Sc1 Se6 Y3 (R-3)
functional: r2SCAN+rVV10
average net Bader charge per Y atom: 1.98 e
average net Bader charge per Sc atom: 1.82 e
average net Bader charge per Se atom: -1.30 e

Cu1 O7 P2 Pd1 (C2)
functional: r2SCAN+U
average net Bader charge per Cu atom: 1.38 e
average net Bader charge per Pd atom: 1.06 e
average net Bader charge per P atom: 3.89 e
average net Bader charge per O atom: -1.46 e

Br1 Cl1 Eu2 H2 (P4mm)
functional: r²SCAN
average net Bader charge per Eu atom: 1.50 e
average net Bader charge per H atom: -0.70 e
average net Bader charge per Br atom: -0.78 e
average net Bader charge per Cl atom: -0.82 e

Nb2 S4 Se2 W1 (Cm)
functional: r2SCAN+rVV10
average net Bader charge per Nb atom: 1.65 e
average net Bader charge per W atom: 1.37 e
average net Bader charge per Se atom: -0.64 e
average net Bader charge per S atom: -0.85 e

Y5ZrAg4 (P4/mmm)
functional: r²SCAN
average net Bader charge per Y atom: 1.46 e
average net Bader charge per Zr atom: -0.98 e
average net Bader charge per Ag atom: -1.58 e

Ba1 Mg1 Pt2 Si2 (P-3m1)
functional: r²SCAN
average net Bader charge per Ba atom: 1.31 e
average net Bader charge per Mg atom: 1.64 e
average net Bader charge per Pt atom: -1.78 e
average net Bader charge per Si atom: 0.30 e

B4 Mg1 W1 (P6/mmm)
functional: r²SCAN
average net Bader charge per Mg atom: 1.67 e
average net Bader charge per W atom: 1.20 e
average net Bader charge per B atom: -0.72 e

O12 Sb1 Y6 (R-3)
functional: r²SCAN
average net Bader charge per Y atom: 2.24 e
average net Bader charge per Sb atom: 3.04 e
average net Bader charge per O atom: -1.37 e

NiPd3Ge4 (Pm)
functional: r²SCAN
average net Bader charge per Ni atom: -0.10 e
average net Bader charge per Pd atom: -0.38 e
average net Bader charge per Ge atom: 0.31 e

Cl6 Cu1 In1 Rb2 (Fm-3m)
functional: r2SCAN+rVV10
average net Bader charge per Rb atom: 0.88 e
average net Bader charge per Cu atom: 0.78 e
average net Bader charge per In atom: 1.67 e
average net Bader charge per Cl atom: -0.70 e

Fe1 Ga1 Nd3 S7 (P63)
functional: r²SCAN
average net Bader charge per Nd atom: 1.99 e
average net Bader charge per Fe atom: 1.07 e
average net Bader charge per Ga atom: 1.32 e
average net Bader charge per S atom: -1.19 e

Ag2 Ba1 Ca2 (P21/m)
functional: r²SCAN
average net Bader charge per Ba atom: 1.06 e
average net Bader charge per Ca atom: 1.25 e
average net Bader charge per Ag atom: -1.78 e